DFT results

Within HISS, InPb (P4/mmm) (at the lattice parameters of InSn) is found to have a theoretical Eg of 0.00 eV. Experimentally, unstrained InPb (phase not stated) has a band gap of 0 eV (a metal, no gap).